Computed values

compound & space group & theory & result \\
\hline
Al2 Au2 Ba1 & I4/mmm & DFT (r2SCAN) & states at the Fermi level per eV per atom of its element (Ba 5d) 0.63; states at the Fermi level per eV per atom of its element (Au 5d) 0.099; states at the Fermi level per eV per atom of its element (Al 3p) 0.64 \\
D019 Ni3Al & - & DFT (r2SCAN) & states at the Fermi level per eV per atom of its element (Ni 3d) 0.80; states at the Fermi level per eV per atom of its element (Al 3p) 0.15 \\
N5 Y6 & C2/m & DFT (r2SCAN) & states at the Fermi level per eV per atom of its element (Y 4d) 0.31; states at the Fermi level per eV per atom of its element (N 2p) 0.031 \\
Mo1 Ni1 Pt2 & I4/mmm & DFT (r2SCAN) & states at the Fermi level per eV per atom of its element (Mo 4d) 1.32; states at the Fermi level per eV per atom of its element (Ni 3d) 0.60; states at the Fermi level per eV per atom of its element (Pt 5d) 0.32 \\